DFT results

compound & symmetry & case & functional & remark & mean in-plane tensile surface stress [N/m] \\
\hline
C$_{12}$H$_{10}$Dy$_{2}$O$_{16}$(100) surface & P$\bar{1}$, no. 2 & H-terminated, with H, HO (out of DyCHO$_{3}$), O (out of HO), H (out of HO), O, DyCO$_{2}$ (out of DyCHO$_{3}$), H and 2 C beneath & r2SCAN+rVV10 & 4f levels left out & 0.4 \\
Ni$_{7}$CoSi$_{8}$(01$\bar{1}$) surface & P$\bar{1}$, no. 2 & Ni-terminated, with Si, Ni, Si, Si and Ni beneath & r2SCAN & - & 1.9 \\
Ga$_{3}$IrSc$_{3}$Ge$_{2}$(10$\bar{1}$0) surface & P$\bar{6}$2m, no. 189 & Sc-terminated, with Ge beneath & r2SCAN & - & 1.5 \\
SnScO$_{2}$(01$\bar{1}$2) surface & R$\bar{3}$m, no. 166 & O-terminated, with ScSn beneath & r2SCAN & - & 0.7 \\
AgCuS & Pnma & (110) surface, ending in Ag over Cu2S2 & r2SCAN & - & 0.0 \\
HoNiSi2 & Cmcm & (001) surface, ending in HoNiSi2 over HoNiSi2 & r2SCAN & - & 2.5 \\
CuBeGaSe3 & Cm & (010) surface, ending in CuBeGaSe3 over CuBeGaSe3 & r2SCAN & - & 0.5 \\
nickelphosphide (Ni$_{3}$P) & - & (110)-oriented surface, terminated by 2 Ni, with NiP beneath & r2SCAN & - & 1.9 \\
Pb$_{9}$O$_{4}$Br$_{10}$(100) surface & P4/n, no. 85 & Pb-terminated, with Br beneath & r2SCAN+rVV10 & - & 0.2 \\
Ag$_{2}$BaSiSe$_{4}$(100) surface & I$\bar{4}$2m, no. 121 & terminated by 2 Se, with BaAg$_{2}$Si beneath & r2SCAN+rVV10 & - & 1.1 \\
Sr2FeUO6 & P21/c & (10-1) surface, ending in O over O & r2SCAN+U & - & 0.2 \\
Sn$_{2}$Se$_{3}$S($\bar{1}$11) surface & P$\bar{1}$, no. 2 & terminated by 2 Se, with 2 Sn beneath & r2SCAN+rVV10 & - & 0.5 \\
W$_{3}$B(100) surface & Cmcm, no. 63 & W$_{3}$B-terminated, with W$_{3}$B beneath & r2SCAN & - & 2.2 \\
In$_{3}$Mg(111) surface & Pm$\bar{3}$m, no. 221 & In3Mg-terminated, with In3Mg beneath & r2SCAN & - & 0.9 \\
Al$_{6}$Fe$_{5}$Mn(132) surface & Cmmm, no. 65 & Al6Fe5Mn-terminated, with Al6Fe5Mn beneath & r2SCAN & - & 2.0 \\
alpha-VIr & Cmmm & (100) surface, ending in half a plane of Ir over V & r2SCAN & - & 2.5 \\
MnLaSi$_{2}$(100) surface & Cmcm, no. 63 & MnLaSi2-terminated, with MnLaSi2 beneath & r2SCAN & - & 1.1 \\
orthorhombic AlPdY(100) surface & - & Y-terminated, with Al beneath & r2SCAN & - & 1.1 \\
Au(211) surface & Im$\bar{3}$m, no. 229 & terminated by a half layer of Au, with Au beneath & r2SCAN & - & 1.7 \\
Sn$_{5}$MnSe$_{6}$(001) surface & C2/m, no. 12 & terminated by a half layer of Sn, with Se beneath & r2SCAN+rVV10 & - & 0.3 \\
InCo$_{2}$U$_{2}$(201) surface & P4/mbm, no. 127 & Co-terminated, with U beneath & r2SCAN & - & 0.7 \\
Y$_{4}$CN(011) surface & Imma, no. 74 & terminated by a half layer of C, with 3 Y beneath & r2SCAN & - & 0.3 \\
CuSeO$_{3}$(001) surface & P$\bar{1}$, no. 2 & terminated by a half layer of Cu, with SeO beneath & r2SCAN & - & 0.0 \\
Ag$_{4}$La$_{3}$Si$_{4}$(100) surface & Immm, no. 71 & Ag4La3Si4-terminated, with Ag4La3Si4 beneath & r2SCAN & - & 0.7 \\
Bi$_{3}$O$_{2}$S$_{3}$(001) surface & I4/mmm, no. 139 & S-terminated, with Bi beneath & r2SCAN+rVV10 & - & 0.3 \\
Fe$_{4}$CaO$_{6}$(130) surface & Cmcm, no. 63 & terminated by a half layer of CaO, with O beneath & r2SCAN+U & - & 2.6 \\
InAu$_{2}$Pr(100) surface & Fm$\bar{3}$m, no. 225 & terminated by a half layer of Au, with PrIn beneath & r2SCAN & - & 0.3 \\
HfBa$_{4}$O$_{6}$(11$\bar{2}$0) surface & R$\bar{3}$c, no. 167 & terminated by 2 Ba, with 2 O beneath & r2SCAN & - & 0.5 \\
tistarite (Ti$_{2}$O$_{3}$) & - & (10$\bar{1}$1)-oriented surface, O-terminated, with Ti, O and Ti beneath & r2SCAN & - & 0.0 \\
tetragonal YSi$_{2}$(103) surface & - & Si-terminated, with YSi beneath & r2SCAN & - & 1.2 \\
pyrite-type SiP$_{2}$(110) surface & - & P-terminated, with Si$_{2}$P$_{2}$ beneath & r2SCAN & - & 1.2 \\
PdSiSe$_{3}$(20$\bar{1}$) surface & C2/m, no. 12 & Se-terminated, with Pd beneath & r2SCAN+rVV10 & - & 0.1 \\